[r2SCAN] Ra2Mn3Bi2O2 (No. 139): magnetic moment = 0.00 μB per formula unit
[BEEF-vdW] Ca3Fe2O4Cl2 (No. 139) (remark: another spin order may be lower): magnetic moment = 6.62 μB per formula unit